Simulation summary

We ran r²SCAN on ZrTa₂NbB₄ (Pmm2) (remark: metallic, and in good metals electrons carry most of the heat) and found that its electronic contribution to the thermal conductivity at 300 K (Wiedemann–Franz law) is 45 W/m·K, its ratio of bulk modulus to shear modulus is 1.29, its vl is 7.09 km/s, its transverse sound velocity is 4.37 km/s, its average sound velocity is 4.82 km/s, its TD is 631 K and its minimum phonon thermal conductivity is 1.7 W/m·K. We ran r²SCAN on Ba₃Mg₂Al₇ (R3̄m) (remark: metallic, and in good metals electrons carry most of the heat) and found that its ratio of bulk modulus to shear modulus is 1.27, its vl is 5.06 km/s, its transverse sound velocity is 3.14 km/s, its average sound velocity is 3.46 km/s, its TD is 353 K and its minimum phonon thermal conductivity is 0.74 W/m·K. We ran r²SCAN on ZnS (P63mc) (at 600 K) and found that its frequency at 50% cumulative lattice thermal conductivity for 100 nm grains is 75 cm^-1 and its frequency at 90% cumulative lattice thermal conductivity for 100 nm grains is 137 cm^-1. We ran r²SCAN on ZrNbO4 (Cmmm) and found that its average atomic basin volume of zirconium from Bader analysis is 10.1 Å3, its average atomic basin volume of niobium from Bader analysis is 10.6 Å3 and its average atomic basin volume of oxygen from Bader analysis is 13.5 Å3. We ran PET-OMat-S (machine-learned potential) on PdNiSn (P4₂/mmc) and found that its mean atomic volume is 18 Å3/atom. We ran r²SCAN+rVV10 with HSE06 band edges on Pnma PdSi(111) on P21/m V2O5(001) (remark: this method failed a lab check: a barrier's change between two metals on one substrate) and found that its electron barrier height is 0.285 eV and its hole barrier height is 2.55 eV. When SrCaPCl (P3m1) is calculated with r²SCAN+rVV10, the valence-band separation Ev1 − Ev2 is 0.00 eV. We ran r²SCAN+rVV10 with HSE06 band edges on the fcc Al(100)/tetragonal SrMoO₄(001) interface (remark: this method failed a lab check: a barrier's change between two metals on one substrate) and found that its electron barrier height is 0.450 eV and its hole barrier height is 4.73 eV.